Simulation summary

Task: estimate the HSE03 result for HfPtZn (space group Cmcm).
Answer: calculated electronic band gap 0.00 eV

Q: What does r2SCAN meta-GGA give for Ag3Au3Al2 (space group P-62m)?
A: The average QTAIM atomic volume of Ag is 17.4 Å3, the average QTAIM atomic volume of Au is 22.9 Å3 and the average QTAIM atomic volume of Al is 7.2 Å3.

Task: estimate the HSE06 hybrid DFT result for Sc2Rh4Cu2B (space group I4/mmm).
Answer: average DOS within approximately ±0.2 eV of the Fermi level 0.181 states/eV per atom

Task: estimate the r2SCAN meta-GGA result for CaHfIr2Al (space group I-4m2).
Answer: unscreened free-carrier plasma energy ħω_p 3.73 eV, minimum unscreened plasma energy over polarizations 3.53 eV, lowest plasmon energy 15.35 eV, solar energy absorption of an opaque layer 48 %, visible transmittance T_vis at a film thickness of 10 nm 30 % and width of the hyperbolic frequency range 0.00 eV